First-principles data

According to DFT (r2SCAN), Al2PuCmO6 (Cm) has an effective density of valence states at 300 K of 1.8e+20 per cm³, a distance to the next valence band of its spin of 0.56 eV and a distance to the valence top of the other spin of 2.06 eV.

According to r2SCAN+rVV10, SiGe (110)/Rb2S (110) has a work of separation of 0.86 J/m², a shortest distance across of 2.19 Å and an interface dipole of 3.67 eV.

According to DFT (r2SCAN), Y5Cu4Zn (P4/mmm) has a mean Bader charge (Y) of 1.50 e, a mean Bader charge (Cu) of -1.52 e and a mean Bader charge (Zn) of -1.41 e.

At the hybrid DFT (HSE06) level, a Sb_Te center in monoclinic Na2Te2O5 (C2/c) (8f site at (0.19, 0.41, 0.45)) shows a transition level above valence band (+1/0) of 0.89 eV, a transition level below conduction band (+1/0) of 3.20 eV, a transition level above valence band (0/-1) of 1.06 eV and a transition level below conduction band (0/-1) of 3.03 eV.

At the r2SCAN+rVV10 level, the RhTe2–monolayer ZrSe3 interface shows a unrelaxed work of separation of 0.300 J/m², a spacing of 3.505 Å, a work function of the contact of 5.186 eV and a change of vacuum level on adding the sheet of -0.109 eV.

At the r2SCAN+rVV10 level, monoclinic manganese chromium telluride (Mn4CrTe8) (C2/m) shows an elastic constant (C44) of 27.9 GPa, an elastic constant (C55) of 24.8 GPa, an elastic constant (C66) of 26.2 GPa, an elastic constant (C15) of -4.6 GPa, an elastic constant (C25) of -4.6 GPa and an elastic constant (C35) of 0.8 GPa.

At the DFT (r2SCAN) level, BaCa4Pd5 (P4/mmm) shows a volume of 23 Å³ per atom.

According to r2SCAN+rVV10, monoclinic magnesium platinum fluoride (MgPtF6) (C2/m) has a layer thickness between outermost nuclei of 2.51 Å, a layer spacing in the crystal of 4.09 Å and a shortest contact between layers of 2.84 Å.

According to DFT (r2SCAN), tetragonal erbium magnesium germanide (Er2MgGe2) (P4/mbm) has a shear modulus of 65.0 GPa, a Young's modulus of 154 GPa, a Poisson ratio of 0.19, a density of 7.76 g/cm³, a hydrostatic bulk modulus of 82.1 GPa and a universal anisotropy index of 0.32.

According to r2SCAN with HSE06 band edges, Mg on Cu's site in Cu2HgSiTeS3 (Cm) has a transition level above valence band (+1/0) of 1.20 eV and a transition level below conduction band (+1/0) of 0.01 eV.

According to rev-vdW-DF2, Zr2HfS2Se4 (P3m1) has a volume of 24 Å³ per atom.

At the DFT (r2SCAN) level, the (110) surface of tetragonal IrCoAl2 intermetallic (P4/mmm) (10.3 Å thick) shows a surface energy of 2.3 J/m².

According to DFT (r2SCAN), Zn2GeSe4 (I-42m) has an electronic permittivity by r2SCAN of 6.81.

At the r2SCAN+D3(BJ) level, trigonal Zr2SnSSe5 (P3m1) (remark: doubtful) shows a lattice constant c of 18.43 Å.

At the r2SCAN+rVV10 level, the (011) surface of orthorhombic rubidium silver niobium sulfide (Rb2AgNbS4) (Fddd) (top layer Rb, then S, from the bulk band edges) shows a surface electron affinity of 2.0 eV.

At the DFT (r2SCAN) level, monoclinic lithium magnesium iodide (Li2MgI4) (P2/m) shows a volume of 31 Å³ per atom.

At the DFT (r2SCAN) level, Li3HoEr2Se6 (C2/m) (remark: 4f levels left out) shows an energy above hull of 0.0 meV/atom and a density of 6.06 g/cm³.

At the hybrid DFT (HSE06) level, the (101) surface of chalcopyrite CuFeS2 (top layer half a plane of S, then Fe, S and Cu, from the bulk band edges) shows a surface ionization energy of 6.8 eV.

According to r2SCAN + spin-orbit coupling, tetragonal iron vanadium oxide (FeVO4) (I-4) has a magnetic anisotropy constant of -0.070 MJ/m³ and a magnetic anisotropy energy of -0.057 meV per magnetic atom.

At the DFT (r2SCAN) level, orthorhombic calcium indium fluoride (CaInF5) (Immm) shows an elastic constant (C44) of 4.3 GPa, an elastic constant (C55) of 11.8 GPa and an elastic constant (C66) of 25.7 GPa.

According to DFT (r2SCAN), orthorhombic As2SO6 (P21212) has a refractive indices for light polarised (along a) of 1.826, a refractive indices for light polarised (along b) of 1.893 and a refractive indices for light polarised (along c) of 1.706.

According to r2SCAN+rVV10 shifted to the HSE06 gap, tetragonal Tl2TcBr5Cl (I4mm) has a refractive index at long wavelengths of 2.30, an electronic permittivity of 5.29, a refractive index at 589 nm of 2.49, a birefringence at long wavelengths of 0.013, a birefringence at 589 nm of 0.017 and an onset of direct absorption at 1 per μm of 2.73 eV.

According to PET-OMat-S (machine-learned potential), hexagonal titanium gold indium nitride (Ti4AuInN2) (P-6m2) has a lowest optical phonon at the zone centre (negative if imaginary) of 62.83 cm⁻¹.

According to DFT (r2SCAN), alpha-YbPdSn has a permittivity at 633 nm (ε1) of -0.20 and a permittivity at 633 nm (ε2) of 21.

At the HSE06 + spin-orbit coupling level, holes in the valence band of wurtzite BAs (P63mc) shows a Seebeck coefficient at 300 K (doping 1e+18 per cm³) of 355 μV/K, a Seebeck coefficient at 300 K (doping 1e+19 per cm³) of 177 μV/K and a Seebeck coefficient at 300 K (doping 1e+20 per cm³) of 75 μV/K.

At the r2SCAN+U level, MnSc2NpO8 (Cmmm) shows a mean Bader basin volume (Mn) of 6.9 Å³, a mean Bader basin volume (Sc) of 8.4 Å³, a mean Bader basin volume (Np) of 14.0 Å³ and a mean Bader basin volume (O) of 13.0 Å³.

At the r2SCAN + spin-orbit coupling level, holes in PbBi6O4(PO4)4 (P-1) shows a Seebeck coefficient at 300 K (doping 1e+18 per cm³) of 666 μV/K, a Seebeck coefficient at 300 K (doping 1e+19 per cm³) of 468 μV/K, a Seebeck coefficient at 300 K (doping 1e+20 per cm³) of 273 μV/K and a Seebeck coefficient at 300 K (doping 1e+21 per cm³) of 99 μV/K.

According to r2SCAN+rVV10, monoclinic CH3ClN4O4 (P21/c) has an energy above hull of 684 meV/atom, a cohesive energy of 3.64 eV/atom and a density of 2.14 g/cm³.

At the DFT (r2SCAN) level, orthorhombic ScCu5Al7 intermetallic (Imm2) shows a field gradient Vzz (Sc) of -0.29 ×10²¹ V/m², a field gradient's asymmetry (Sc) of 0.39, a quadrupole coupling size (Sc) of 1.54 MHz and a highest NQR line (Sc) of 0.326 MHz.

According to HSE06+D3, orthorhombic cesium lead bromide (CsPbBr3) (Pnma) has a formation energy of -1.4 eV per atom.

At the DFT (r2SCAN) level, Sc5Te2 (Cmcm) shows a states at the Fermi level of 0.77 per eV per atom.

According to DFT (r2SCAN), triclinic Hf2ON2 (P1) has an elastic constant (C44) of 110 GPa, an elastic constant (C55) of 106 GPa, an elastic constant (C66) of 106 GPa, an elastic constant (C14) of -0.8 GPa, an elastic constant (C15) of 0.3 GPa and an elastic constant (C16) of 0.2 GPa.